DFT results

Fr2AgAmCl6 (space group Fm-3m, cubic) by r2SCAN+rVV10 → average Bader volume of Fr 42.7 Å³, average Bader volume of Ag 18.5 Å³, average Bader volume of Am 19.3 Å³, average Bader volume of Cl 31.7 Å³
niobium trisulphide-HP (space group P21/m, monoclinic) by r2SCAN+rVV10 → vibrational free energy F_vib at T = 50 K 48 meV/atom, vibrational free energy F_vib at T = 100 K 46 meV/atom, vibrational free energy F_vib at T = 200 K 35 meV/atom, vibrational free energy F_vib at T = 298 K 15 meV/atom, vibrational free energy F_vib at T = 600 K -86 meV/atom, vibrational free energy F_vib at T = 1000 K -279 meV/atom